First-principles data

hexagonal BN(0001) grown on orthorhombic ScAlN₂(010) [wurtzite (10-10)] | r²SCAN+rVV10 with HSE06 band edges | valence band offset ΔEv (positive if lower in ScAlN₂) -1.86 eV | conduction band offset ΔEc (positive if lower in ScAlN₂) -0.558 eV